Simulation summary

At the HSE12s level, tetragonal FGaMoO₄ in P4/nmm shows a volume of the conventional unit cell of 180.7 Å³ and a number of atoms in the cell of 14.